Computed values

We ran HSE on the In(3d5/2) photoemission peak of InAl2N3 in Cmc21 and found that its binding energy from the valence band top is 439.78 eV.
When the As(3d5/2) photoemission peak of BaAgAs in P63/mmc is calculated with HSE, the binding energy from the valence band top is 39.92 eV.
We ran r²SCAN on the Ga(2p) photoemission peak of FeGa3 in P42/mnm (reference: gallium, in space group 64) and found that its binding energy from the valence band top is 1116.06 eV, its binding energy shift is -0.34 eV, its initial state part of the shift is -0.64 eV and its screening part of the shift is 0.30 eV.
When the O 1s core level of LaNiIrO6 in P312 is calculated with r²SCAN+U, the binding energy from the valence band top is 527.97 eV.
We ran HSE on the O(1s) photoemission peak of LiBF4·H2O in Pnna and found that its binding energy from the valence band top is 528.62 eV.
We ran r²SCAN on the K(2p) photoemission peak of K3TaF8 in P63mc (reference: potassium, in space group 229) and found that its binding energy from the valence band top is 291.03 eV, its binding energy shift is -3.57 eV, its initial state part of the shift is -5.68 eV and its screening part of the shift is 2.11 eV.
When the Sc(2p) photoemission peak of ordered Sc0.25Al0.75N in Cm (reference: scandium, in space group 194) is calculated with r²SCAN, the binding energy from the valence band top is 397.20 eV, the binding energy shift is -1.10 eV, the initial state part of the shift is -3.37 eV and the screening part of the shift is 2.27 eV.
When the B(1s) photoemission peak of zinc-blende BN is calculated with HSE, the binding energy from the valence band top is 188.14 eV.
When the Ge(3d5/2) photoemission peak of pyrochlore Y2Ge2O7 is calculated with HSE, the binding energy from the valence band top is 27.98 eV.
When the V(2p) photoemission peak of Li3VO4 in Pmn21 (reference: vanadium, in space group 229) is calculated with r²SCAN, the binding energy from the valence band top is 514.24 eV, the binding energy shift is 2.14 eV, the initial state part of the shift is -0.37 eV and the screening part of the shift is 2.51 eV.
We ran HSE on the Si(2p3/2) photoemission peak of BaZn2Si2O7 in Cmcm and found that its binding energy from the valence band top is 98.53 eV.
When the O(1s) photoemission peak of Y3ScO6 in Ia-3 is calculated with HSE, the binding energy from the valence band top is 526.01 eV.
We ran HSE on the O 1s core level of brannerite-type CuV2O6 in C2/m and found that its binding energy from the valence band top is 526.56 eV.
We ran r²SCAN on the Ga 2p core level of Ga7AlAs8 in F-43m (reference: gallium, in space group 64) and found that its binding energy from the valence band top is 1116.63 eV, its binding energy shift is 0.23 eV, its initial state part of the shift is -0.37 eV and its screening part of the shift is 0.60 eV.
When the Ni(2p3/2) photoemission peak of Ta2Ni3S8 in Pbam is calculated with HSE, the binding energy from the valence band top is 851.09 eV.
We ran r²SCAN on the Ba(3d) photoemission peak of Ba3V4O13 in C2/c (reference: barium, in space group 229) and found that its binding energy from the valence band top is 777.89 eV, its binding energy shift is -2.61 eV, its initial state part of the shift is -4.84 eV and its screening part of the shift is 2.23 eV.
We ran r²SCAN on the Se(3d) photoemission peak of BaYCuSe3 in Cmcm (reference: 2H-NbSe2, in space group 194) and found that its binding energy from the valence band top is 53.55 eV, its binding energy shift is 0.45 eV, its initial state part of the shift is -0.35 eV and its screening part of the shift is 0.80 eV.
When the O 1s core level of BiTaO4 in Pnna is calculated with HSE, the binding energy from the valence band top is 526.65 eV.
When the Ca 2p3/2 core level of CaNi4O8 in R-3m is calculated with HSE, the binding energy from the valence band top is 343.69 eV.
When the W(4f) photoemission peak of 2H-WTe2 (reference: tungsten, in space group 229) is calculated with r²SCAN, the binding energy from the valence band top is 31.37 eV, the binding energy shift is -0.03 eV, the initial state part of the shift is 0.05 eV and the screening part of the shift is -0.08 eV.
When the O(1s) photoemission peak of Ba3In2O6 in I4/mmm is calculated with HSE, the binding energy from the valence band top is 526.47 eV.
When the O(1s) photoemission peak of ZrMo2O8 in C2/m is calculated with HSE, the binding energy from the valence band top is 526.56 eV.
We ran r²SCAN on the W(4f) photoemission peak of WO3 in P-421m (reference: tungsten, in space group 229) and found that its binding energy from the valence band top is 33.35 eV, its binding energy shift is 1.95 eV, its initial state part of the shift is 0.47 eV and its screening part of the shift is 1.48 eV.
When the O(1s) photoemission peak of CaO (reference: IrO2, in space group 136) is calculated with r²SCAN, the binding energy from the valence band top is 527.50 eV, the binding energy shift is -2.50 eV, the initial state part of the shift is -4.26 eV and the screening part of the shift is 1.75 eV.
When the O(1s) photoemission peak of grattarolaite (Fe3O3(PO4)) is calculated with HSE, the binding energy from the valence band top is 527.17 eV.
When the O 1s core level of Zn4B6O12S in I-43m (reference: IrO2, in space group 136) is calculated with r²SCAN, the binding energy from the valence band top is 529.43 eV, the binding energy shift is -0.57 eV, the initial state part of the shift is -3.29 eV and the screening part of the shift is 2.72 eV.
When the Si(2p) photoemission peak of stannite Cu2ZnSiTe4 (reference: silicon, in space group 227) is calculated with r²SCAN, the binding energy from the valence band top is 100.59 eV, the binding energy shift is 1.80 eV, the initial state part of the shift is 2.06 eV and the screening part of the shift is -0.26 eV.
We ran r²SCAN on the Zn(2p) photoemission peak of B3 ZnO (reference: zinc, in space group 194) and found that its binding energy from the valence band top is 1019.91 eV, its binding energy shift is -1.89 eV, its initial state part of the shift is -3.89 eV and its screening part of the shift is 2.00 eV.
When the O 1s core level of scheelite-type CaMoO4 in I41/a is calculated with HSE, the binding energy from the valence band top is 526.61 eV.
We ran HSE on the Ca 2p3/2 core level of CaYO(BO3) in Pnma and found that its binding energy from the valence band top is 342.94 eV.
When the Mg(2p3/2) photoemission peak of brannerite-type MgV2O6 is calculated with HSE, the binding energy from the valence band top is 47.02 eV.
We ran HSE on the Fe(2p3/2) photoemission peak of orthorhombic LaFeO3 in Pnma and found that its binding energy from the valence band top is 707.01 eV.